Computed values

r²SCAN gives AlPO₃ [R3] a unit cell volume (hexagonal axes, 15 atoms) of 238.8 Å³ and a volume per atom of 15.92 Å³. GGA-PBEsol predicts that Co₃Pd₃In₂Bi₂ [Pmm2] has a unit cell volume of 176.9 Å³, a number of atoms in the cell of 10 and a volume per atom of 17.69 Å³. HSE06 gives PdCuIn₂ [P6̄m2] a unit cell volume of 73.47 Å³ and a number of atoms in the cell of 4. MACE-MPA-0 (machine-learned potential) predicts that BaSrHfSnO₆ [P4/nmm] has a unit cell volume (Z = 2) of 287.6 Å³. HSE06 predicts that V4Cr [R-3m] has a unit cell volume (hexagonal axes, Z = 3) of 188.9 Å³ and a volume per atom of 12.59 Å³. r²SCAN predicts that CuMgF4 [I4/mcm] has a unit cell volume (Z = 4) of 249.4 Å³ and a volume per atom of 10.39 Å³. r²SCAN gives LaPdAs [P-6m2] a unit cell volume of 67.59 Å³ and a number of formula units Z of 1. r²SCAN gives NaLuTe₂ [P6₃/mmc] a unit cell volume of 251.1 Å³ and a number of atoms in the cell of 8. r²SCAN predicts that LuTe [P6̄m2] has a unit cell volume (2 atoms) of 55.30 Å³. r2SCAN+rVV10 gives ZnIn₂Te₃Se [P1] a unit cell volume of 222.5 Å³, a number of atoms in the cell of 7 and a volume per atom of 31.79 Å³. GGA-PBE gives NiAs-type NiBi a unit cell volume of 79.56 Å³, a number of formula units Z of 2 and a volume per atom of 19.89 Å³. SevenNet-l3i5+D3(BJ) (machine-learned potential) gives Hg₂Ge₂P₃As [C2] a unit cell volume of 371.1 Å³, a number of atoms in the cell of 16 and a volume per atom of 23.19 Å³. r²SCAN predicts that BaZn3O4 [P6522] has a unit cell volume (48 atoms) of 679.7 Å³. LDA predicts that MoNi₄ [I4/m] has a unit cell volume (10 atoms) of 109.2 Å³. GGA-PBE predicts that Fe2CoNi [Pmmm] has a unit cell volume of 45.29 Å³ and a number of atoms in the cell of 4. revTPSS predicts that HfZr3N4 [P-3m1] has a unit cell volume of 95.36 Å³, a number of formula units Z of 1 and a volume per atom of 11.92 Å³. r²SCAN gives InAlSbAs [P3m1] a unit cell volume of 346.3 Å³, a number of atoms in the cell of 12 and a volume per atom of 28.86 Å³. MACE-MPA-0 (machine-learned potential) predicts that Gd3YCu2O8 [Amm2] has a unit cell volume of 362.6 Å³ and a number of atoms in the cell of 28. LDA gives ZnGaAsS [R3m] a unit cell volume (hexagonal axes, Z = 3) of 246.2 Å³ and a volume per atom of 20.52 Å³. HSE06 gives Ti₃Pb [Pm3̄n] (remark: doubtful: the cells may be in different spin or electronic states, so their differences needn't come from the stated change) a unit cell volume (8 atoms) of 149.2 Å³. HISS gives ZrRhAu₂ [P4/mmm] a unit cell volume of 68.00 Å³ and a number of atoms in the cell of 4. r2SCAN+rVV10 predicts that C₂₂H₂₂CuN₈O₄ [P1̄] has a unit cell volume of 547.2 Å³ and a number of atoms in the cell of 57. GFN1-xTB (tight binding) predicts that In4AsP3 [Cm] has a unit cell volume of 431.2 Å³, a number of formula units Z of 2 and a volume per atom of 26.95 Å³. r²SCAN predicts that LaCe2CuN4 [Cmcm] has a unit cell volume (Z = 4) of 480.0 Å³.